First-principles data

| compound | space group | system | theory | energy relative to the Cmmm order [meV/atom] |
|---|---|---|---|---|
| Y4AsP2Sb | Imma | 46% unlike-species pairs, Imma ordering | MACE-MPA-0 (machine-learned potential) | -25.66 |